First-principles data

Task: estimate the r2SCAN result for Ag₆AuSn (P-6m2).
Answer: E_f -0.01 eV/atom

Q: What does PET-OMAD-S (machine-learned potential) give for ScTi2Al4 (I4/mmm)?
A: The bulk elastic modulus is 90 GPa.

Task: estimate the HSE06 result for a boron-for-germanium substitution paired with hydrogen in an interstitial position in zinc-blende Si₀.₅Ge₀.₅ (chemically ordered alloy).
Answer: spin magnetic moment in the 0 charge state 0 μ_B and spin magnetic moment in the -2 charge state 0 μ_B

Task: estimate the r²SCAN+rVV10 with HSE06 band edges result for F on Se's site in AgCuGa2Te2Se2 (C2) (in the growth that favours it most).
Answer: formation energy (charge +1, Fermi level at VBM) 1.07 eV, formation energy (charge 0, Fermi level at VBM) 2.14 eV and formation energy (charge -1, Fermi level at VBM) 2.51 eV

Q: What does r²SCAN+rVV10 give for Ba₂GeTe₅ (Pnma)?
A: The electric field gradient (EFG) Vzz at barium nuclei is -2.34 ×10²¹ V/m², the Ba quadrupolar asymmetry parameter ηQ is 0.97, the magnitude of e²qQ/h at the Ba site is 13.4 MHz, the highest NQR transition frequency for Ba is 7.66 MHz, the electric field gradient (EFG) Vzz at germanium nuclei is -6.10 ×10²¹ V/m² and the Ge quadrupolar asymmetry parameter ηQ is 0.40.

Q: What does r²SCAN+rVV10 with HSE06 band edges give for a native bromine interstitial in SrThBr₆ (Pmma) (optimal growth conditions for forming the defect)?
A: The formation energy (charge +1, Fermi level at VBM) is 1.43 eV, the formation energy (charge 0, Fermi level at VBM) is 3.19 eV and the formation energy (charge -1, Fermi level at VBM) is 5.39 eV.

Task: estimate the r2SCAN result for Na₂Cu₃Ge₄O₁₂ (P-1).
Answer: elastic tensor component C24 3.1 GPa, elastic tensor component C25 -3.9 GPa, elastic tensor component C26 25.7 GPa, elastic tensor component C34 16.2 GPa, elastic tensor component C35 -23.1 GPa and elastic tensor component C36 10.0 GPa

Q: What does r²SCAN+rVV10 give for BaLaInS₄ (P2₁/m)?
A: The calculated Eg (direct) is 2.17 eV.

Task: estimate the r²SCAN+rVV10 result for a Pm-3m TiRu(110)/Pnma CaTiO₃(100) junction (remark: this method failed a lab check: work of separation).
Answer: W_sep 2.37 J/m2

Q: What does r²SCAN+rVV10 give for a F-43m GaP(110)/I-42d CuGaSe₂(110) junction?
A: The W_sep is 1.56 J/m2, the closest atomic contact across the interface is 2.21 angstrom and the interface dipole is 0.0133 eV.

Q: What does PET-MAD-S 1.6 (machine-learned potential) give for Cd₆SeTe₅ (Pmm2)?
A: The V/N is 34.1 Å3/atom.

Q: What does r2SCAN give for VMo₃Rh₆ (P2₁/m)?
A: The electric field gradient (EFG) Vzz at vanadium nuclei is 0.83 ×10²¹ V/m², the V quadrupolar asymmetry parameter ηQ is 0.71, the magnitude of e²qQ/h at the V site is 1.05 MHz and the highest NQR transition frequency for V is 0.212 MHz.

Q: What does HSE06 give for the (010) surface of TiTaW₂ (Imm2) (t_film = 6.8 Å)?
A: The density of states N(E) averaged over approximately EF ± 0.2 eV is 0.640 states/eV per atom.

Q: What does r2SCAN give for CsPaUO₆ (Imma)?
A: The calculated bandgap is 2.27 eV.

Q: What does r²SCAN+rVV10 give for the In(001)–monolayer InSe interface?
A: The unrelaxed W_sep is 0.309 J/m2, the interfacial separation d_int is 3.268 angstrom, the contact work function is 4.051 eV and the sheet-induced vacuum level shift is 0.163 eV.

Task: estimate the r²SCAN with HSE06 band edges result for Sb₃Al on a-ZrO₂ (remark: a learned potential made the glass; doubtful).
Answer: p-type barrier height 3.88 eV

Task: estimate the PBEsol, with HSE06's band energies result for AlSe (P6₃/mmc).
Answer: acoustic-phonon contribution to the hole resistivity, to the nearest 5% 5 %, τm (holes) 18 fs, μh along c (tetragonal, trigonal or hexagonal) 140 cm² V⁻¹ s⁻¹, hole mobility along the highest-mobility axis (full matrix elements) 140 cm² V⁻¹ s⁻¹, thermopower magnitude at a hole density of 10¹⁸ cm⁻³ from the same model 470 uV/K and density of states effective mass m*d of holes from HSE06 bands 1.37 m_0

Q: What does r²SCAN+U give for Rb₄SrMn₃F₁₂ (Im-3m)?
A: The V/N is 16.6 Å3/atom.

Q: What does r2SCAN give for Gd2ZrO5 (Cmcm)?
A: The electron DOS mass mde is 0.61 m_0, the effective density of states in the conduction band at 300 K is 1.2e+19 per cm³, the energy difference from the first conduction band to the next with the same spin is 0.50 eV, the mh* is 2.3 m_0, the density of states effective mass of holes is 3.6 m_0 and the VB effective density of states at 300 K is 1.7e+20 per cm³.

Task: estimate the r2SCAN result for Li₄(BH₄)(NH₂)₃ (I2₁3).
Answer: G 12.3 GPa, elastic modulus 31.5 GPa, Poisson's ratio ν 0.28, calculated density 1.05 g/cm^3, bulk modulus 23.8 GPa and universal anisotropy index (5G_V/GR + KV/KR − 6) 0.29

Q: What does r2SCAN give for LaPtBN (P4/nmm)?
A: The unscreened free-carrier plasma energy ħω_p is 4.51 eV, the smallest principal value of unscreened ħω_p is 4.38 eV, the lowest plasmon excitation energy is 14.00 eV, the solar absorptance of an opaque sample is 54 %, the VLT (10 nm film) is 59 % and the hyperbolic bandwidth is 0.00 eV.

Task: estimate the r2SCAN result for Ca₂PuO₆ (Pnnm).
Answer: electron occupation of the 6d subshell per plutonium atom 1.7, centre of gravity of the occupied Pu 6d states with respect to the top of the valence band -3.38 eV, electron occupation of the 5f subshell per plutonium atom 4.7, centre of gravity of the occupied Pu 5f states with respect to the top of the valence band -2.18 eV, electron occupation of the 2p subshell per oxygen atom 4.7 and centre of gravity of the occupied O 2p states with respect to the top of the valence band -2.02 eV

Task: estimate the PBEsol result for Sr4O2SBr2 (C2/m).
Answer: lowest optical phonon frequency at Γ (imaginary shown as negative) 34.01 cm-1, average high-frequency dielectric constant 3.733 and direction-averaged n(0) 1.932

Q: What does r2SCAN give for moissanite-6H (SiC)?
A: The temperature coefficient of the conduction band edge at 300 K (fixed lattice) is -0.09 meV/K, the fixed-lattice zero-point renormalisation of the conduction band edge is -94 meV and the fixed-lattice ΔE_CBM(300 K) is -105 meV.